DFT results

Q: What does DFT-HSE06 give for Cu2Mn(AsO4)2 in #2?
A: The calculated band gap is 2.76 eV.

Task: estimate the DFT-PBEsol result for Cs3TaSe2Po2 in #42.
Answer: calculated band gap 1.64 eV

Task: estimate the DFT-HSE06 result for KCdCl3 in #62.
Answer: calculated band gap 5.07 eV

Q: What does DFT-HSE06 give for RbCsZn2As2 in #164?
A: The calculated band gap is 0.98 eV.

Task: estimate the GW (G₀W₀@r2SCAN) result for PtSiS in P213 (start: r²SCAN).
Answer: calculated band gap 1.98 eV

Task: estimate the DFT-HSE06 result for Ba10MnRu4O20 in #139.
Answer: calculated band gap 0.00 eV

Q: What does DD-RSH-CAM with spin-orbit coupling give for SrHgS2 in #166?
A: The calculated band gap is 4.32 eV.

Q: What does DFT-HSE06 give for Ba3ErNp2O9 in #8 (remark: 4f levels left out)?
A: The calculated band gap is 2.55 eV.

Task: estimate the DFT-PBEsol result for LaPdAs in #187.
Answer: calculated band gap 0.00 eV

As measured, SrSe (Fm-3m) has an optical gap of 3.73 eV (NaCl type, 300 K, absorption edge).
Task: estimate the SCAN result for rock salt SrSe in #225.
Answer: calculated band gap 2.65 eV

Measurements on Ta2O5 (phase not stated) find a band gap of 4.0 eV (n-type).
Task: estimate the DFT-HSE06 result for B-Ta2O5 in C2/c (+2.25% uniaxial strain along [100]).
Answer: calculated band gap 4.47 eV

Q: What does HISS give for Pt4SSe4Te3 in #6?
A: The calculated band gap is 0.00 eV.